Calculated properties

We ran r²SCAN on Ba4Bi3CdO12 (space group R-3c, No. 167) and found that its total spin moment per formula unit is 0.00 μB.
We ran r²SCAN on Bi12SnO20 (space group I23, No. 197) and found that its total spin moment per formula unit is 0.00 μB.
When MgZn2Be2Te5 (space group I-4m2, No. 119) is calculated with r²SCAN, the total spin moment per formula unit is 0.00 μB.
We ran SCAN+rVV10 on KCrS2 (space group P-3m1) (remark: another spin order may be lower) and found that its total spin moment per formula unit is 3.0 μB.
We ran r²SCAN+D3(BJ)+SOC on TiReS3Se (space group P3m1) (remark: another spin order may be lower) and found that its total spin moment per formula unit is 0.71 μB.
When full-Heusler Ni2HfSn is calculated with r²SCAN, the total spin moment per formula unit is 0.00 μB.
We ran r²SCAN on nickel dihydroxide (Ni(OH)2) (space group Pmn2_1, No. 31) and found that its total spin moment per formula unit is 0.00 μB.
We ran r²SCAN on LiIn3AlGeSb3 (space group Cm, No. 8) and found that its total spin moment per formula unit is 0.00 μB.